Computed values

- triclinic W<sub>16</sub>O<sub>47</sub>(O<sub>2</sub>) [P1], ion: Cu, by: interstitial, directions: 1: r2SCAN (on a learned potential's structures, which DFT didn't relax again where its forces were small, with any size correction from that potential's own relaxations) copper interstitial migration energy along the most favorable pathway 0.75 eV